DFT results

[r2SCAN+U shifted to the HSE06 gap] chiolite-type Na₅Fe₃F₁₄ [P4/mnc, #128]: lowest photon energy with direct absorption coefficient α_dir ≥ 1 μm⁻¹ = 4.96 eV, calculated absorption onset relative to the band gap = 0.19 eV, lowest photon energy with direct absorption coefficient α_dir ≥ 10 μm⁻¹ = 6.14 eV, 589 nm absorption coefficient due to k-conserving transitions = 0.00 per μm, ideal solar cell efficiency for a 0.5 μm thick absorber with direct absorption only = 0.0 %